Task: estimate the HSE06 result for BiCd2SbO6 (R3).
Answer: calculated smallest direct gap 3.61 eV, calculated SOC-corrected band gap 3.04 eV and calculated SOC-corrected minimum direct gap 3.41 eV

Q: What does HSE06 give for HgSbF6 (P42/mcm)?
A: The calculated smallest direct gap is 1.45 eV.

Task: estimate the HSE06 result for Sr2As6O11 (P1).
Answer: calculated smallest direct gap 4.53 eV and calculated SOC-corrected band gap 4.26 eV

Task: estimate the r2SCAN+rVV10 result for C2H8Fe2N8O7S4 (P-1).
Answer: calculated smallest direct gap 1.88 eV

Task: estimate the HSE06 result for LiEuBr4 (I41/a).
Answer: calculated smallest direct gap 0.63 eV

Task: estimate the HSE06 result for YB3O6 (Pbcn).
Answer: calculated smallest direct gap 7.11 eV, calculated SOC-corrected band gap 7.08 eV, volumetric mass density 3.70 g/cm³ and E_compound − E_competing phases 2 meV atom⁻¹

Task: estimate the HSE06 result for NiAl2S3 (Cmc21).
Answer: calculated smallest direct gap 1.68 eV

Task: estimate the HSE06 result for Cs2Pt3Se4 (Fmmm).
Answer: calculated smallest direct gap 2.31 eV, calculated SOC-corrected band gap 2.14 eV and calculated SOC-corrected minimum direct gap 2.29 eV

Task: estimate the HSE06 result for Ca3Cd2O5 (C2/m).
Answer: calculated smallest direct gap 3.43 eV and calculated SOC-corrected band gap 3.10 eV

Task: estimate the HSE06 result for Na2Sn3O7 (Pnma).
Answer: calculated smallest direct gap 3.70 eV, calculated SOC-corrected band gap 3.71 eV, volumetric mass density 5.57 g/cm³ and E_compound − E_competing phases 36 meV atom⁻¹

Q: What does HSE06 give for Ba4PSe2Cl (P2/m)?
A: The calculated smallest direct gap is 1.25 eV and the calculated SOC-corrected band gap is 1.22 eV.

Q: What does HSE06 give for KCd2P3O10 (P21/m)?
A: The calculated smallest direct gap is 5.47 eV and the calculated SOC-corrected band gap is 5.47 eV.